{"formula": "cubic ReO3", "sg": "Pm-3m", "xc": "r²SCAN", "remark": "metallic, and in good metals electrons carry most of the heat", "electronic thermal conductivity from the Wiedemann–Franz law at 300 K [W/(m·K)]": 120, "bulk/shear modulus ratio": 1.92, "longitudinal sound velocity v_L [km/s]": 7.82, "shear sound velocity [km/s]": 4.33, "mean acoustic wave velocity [km/s]": 4.83, "T_Debye [K]": 609, "theoretical minimum κ_L [W/(m·K)]": 1.6, "expt.": "Debye temperature = 460 K (ReO3 type, calorimetric, from low-temperature specific heat)"}